Crystal	Space group	System	Functional	Result
Al4InSbAs4	Imm2, no. 44	(001)-plane biaxial strain: +1.5%	r2SCAN meta-GGA	lattice constant a 4.207 angstrom; cell length b 4.207 angstrom; c lattice constant 28.86 angstrom; ρ 4.188 g cm⁻³; average nearest-neighbor distance 2.524 angstrom; d_min(As–first shell) 2.488 angstrom
Al5Cr2Hf	C2/m, no. 12	-	r2SCAN meta-GGA	lattice constant a 5.495 angstrom; cell length b 5.702 angstrom; c lattice constant 8.146 angstrom
CdLiVO4	Cmcm	at 5 GPa	r2SCAN meta-GGA	lattice constant a 5.885 angstrom; cell length b 8.765 angstrom; c lattice constant 6.354 angstrom; ρ 4.748 g cm⁻³; average nearest-neighbor distance 1.812 angstrom; mean distance between the cadmium site and the 6 closest atoms 2.255 angstrom
Sr3NiAl3Ge2	P-62m	Sn substituting for Al, 16.7% Sn	r2SCAN meta-GGA	lattice constant a 7.277 angstrom; c lattice constant 4.520 angstrom; average bond length at the dopant site (6 nearest neighbors) 2.920 angstrom; relative change in mean atomic volume 1.805 %
Ga4BAs5	R3m, no. 160	-	r2SCAN meta-GGA	lattice constant a 3.894 angstrom; c lattice constant 47.87 angstrom
Zn2SiO4 phase II	-	Ca_Zn defect, 1 out of 8	r2SCAN meta-GGA	lattice constant a 7.085 angstrom; c lattice constant 6.495 angstrom; average bond length at the dopant site (4 nearest neighbors) 2.210 angstrom; relative change in mean atomic volume 2.857 %
Re4Fe2PtNi3	P4mm	-	DFT (PBEsol)	lattice constant a 3.068 angstrom; c lattice constant 13.41 angstrom; ρ 16.16 g cm⁻³; average nearest-neighbor distance 2.536 angstrom
Ni2Pt7	P-31m, no. 162	-	r2SCAN meta-GGA	lattice constant a 4.766 angstrom; c lattice constant 6.660 angstrom; ρ 18.80 g cm⁻³; average nearest-neighbor distance 2.663 angstrom; d_min(Ni–first shell) 2.660 angstrom; maximum first-shell bond length around nickel 2.751 angstrom